Simulation summary

[r2SCAN] tetragonal MoFeRh₁₄ (P4/mmm, no. 123), Ag-on-Rh substitution (Ag_Rh) (site 2 of 5), 1 in 28 (remark: doubtful): substitution energy = 0.41 eV
[LDA] Cu2Al3 (P-3m1), Ir substituting for Al (11-fold site), 1 in 18 (remark: doubtful: it includes the strain energy of another functional's geometry): substitution energy = -1.50 eV
[PET-OMAD-S (machine-learned potential)] orthorhombic Ta₂Nb₄CN₅ (Pmm2, no. 25), Sb-on-Ta substitution (Sb_Ta) (next to 6 N), 1 in 8: substitution energy = 5.38 eV
[PBEsol] orthorhombic IrNiCu₂Al₄ (Cmm2, no. 35), Co-on-Ir substitution (Co_Ir), 1 in 4: substitution energy = 0.84 eV
[r2SCAN] monoclinic LiP (lithium monophosphide) (P2₁/c, no. 14), Te-on-P substitution (Te_P) (4-fold site), 1 in 32: substitution energy = 1.22 eV
[r2SCAN] monoclinic Rh₃CuGa₄ (C2/m, no. 12), Ir-on-Rh substitution (Ir_Rh) (12-fold site), 1 in 12: substitution energy = 0.47 eV
[r2SCAN] monoclinic Pd₄CuIn (C2/m, no. 12), Zn-on-Pd substitution (Zn_Pd) (next to 2 Cu, 3 In and 7 Pd), 1 in 24: substitution energy = -0.39 eV
[HSE06] wurtzite-stannite MgCu₂SiS₄, Te-on-Mg substitution (Te_Mg), 1 in 4: substitution energy = 4.81 eV
[PBEsol] Ba4Ta2O9 (P63/m), P substituting for O (4-fold site), 1 in 18: substitution energy = 5.40 eV
[SevenNet-l3i5 (machine-learned potential)] orthorhombic Na₃NpO₄ (Fmmm, no. 69), N-on-O substitution (N_O) (site 2 of 3), 1 in 16: substitution energy = 3.46 eV
[optB88-vdW] rhombohedral ordered Cd₀.₅Hg₀.₅S (R3m, no. 160), Cu-on-Hg substitution (Cu_Hg), 1 in 7: substitution energy = 0.76 eV
[r2SCAN] hexagonal Sc₃PtGa₂Al₃ (P6̄2m, no. 189), Mn-on-Sc substitution (Mn_Sc), 1 in 9: substitution energy = 1.80 eV
[HSE06] triclinic Au₃Ag₇ (P1̄, no. 2), Pt-on-Au substitution (Pt_Au) (next to 10 Ag and 2 Au), 1 in 9: substitution energy = 0.03 eV
[SevenNet-l3i5 (machine-learned potential)] hexagonal Sr₄Pd₅Zn₃ (P6̄m2, no. 187), Mg-on-Zn substitution (Mg_Zn) (site 2 of 2), 1 in 9: substitution energy = 0.09 eV
[r2SCAN+SOC] orthorhombic Ti₃NbMn₄ (Pmmm, no. 47), Ta-on-Ti substitution (Ta_Ti) (14-fold site), 1 in 12: substitution energy = -0.25 eV
[r2SCAN] tetragonal NbNi₁₄Zn (P4/mmm, no. 123), Ru-on-Ni substitution (Ru_Ni) (site 4 of 5), 1 in 28: substitution energy = 0.52 eV
[SevenNet-0 (machine-learned potential)] FePt3 (P4/mmm), Zn substituting for Pt (site 2 of 2), 1 in 24: substitution energy = -0.80 eV
[HSE06] cubic HfPdCuGa (F4̄3m, no. 216), Mo-on-Hf substitution (Mo_Hf), 1 in 8: substitution energy = 2.47 eV
[PBEsol] trigonal CsPbInCl₆ (P312, no. 149), Sn-on-Pb substitution (Sn_Pb), 1 in 6: substitution energy = 0.43 eV
[r2SCAN+rVV10] trigonal ZrMoSe₃Te (P3m1, no. 156), Sb-on-Se substitution (Sb_Se) (site 2 of 3), 1 in 12: substitution energy = 1.56 eV
[HSE06] Sc6CuTe2 (P-62m), I substituting for Te, 1 in 6: substitution energy = 1.49 eV
[r2SCAN+D3(BJ)] monoclinic ordered Sn₀.₃₁₂₅Ge₀.₆₈₇₅ (Pm, no. 6), Si-on-Sn substitution (Si_Sn) (site 5 of 5), 1 in 10: substitution energy = -0.14 eV
[HSE06] stannite copper zinc germanium sulfide (I4̄2m, no. 121), Cd-on-Zn substitution (Cd_Zn), 1 in 5 (remark: doubtful: it includes the strain energy of another functional's geometry): substitution energy = 0.40 eV
[r2SCAN+rVV10] cinnabar-type mercury selenide, B-on-Hg substitution (B_Hg), 1 in 12: substitution energy = 1.79 eV
[rVV10] monoclinic ScAs₃S₆ (P2₁/m, no. 11), Sb-on-As substitution (Sb_As) (site 3 of 3), 1 in 12: substitution energy = -0.35 eV
[BEEF-vdW] ilmenite-type zinc metatitanate, Rh-on-Ti substitution (Rh_Ti), 1 in 8 (remark: doubtful: it includes the strain energy of another functional's geometry): substitution energy = 7.75 eV
[SevenNet-0 (machine-learned potential)] tetragonal Ti₃Co₂ (P4/mmm, no. 123), Fe-on-Co substitution (Fe_Co) (13-fold site), 1 in 16: substitution energy = 0.07 eV
[BEEF-vdW] InGa3TeSe3 (P3m1), I substituting for Se (site 2 of 3), 1 in 12 (remark: doubtful: it includes the strain energy of another functional's geometry): substitution energy = 1.00 eV
[HSE06] fischesserite (Ag₃AuSe₂), Mg-on-Au substitution (Mg_Au), 1 in 4 (remark: doubtful: it includes the strain energy of another functional's geometry): substitution energy = -0.33 eV
[PBEsol] cubic Zn₇Al (Fm3̄m, no. 225), Hg-on-Al substitution (Hg_Al), 1 in 4: substitution energy = 0.37 eV
[r2SCAN-L] cubic UV₂ (Fd3̄m, no. 227), Lu-on-U substitution (Lu_U), 1 in 8 (remark: doubtful: it includes the strain energy of another functional's geometry): substitution energy = 0.62 eV
[r2SCAN] SnGe9Si2 (P-4m2), In substituting for Sn, 1 in 4: substitution energy = 0.08 eV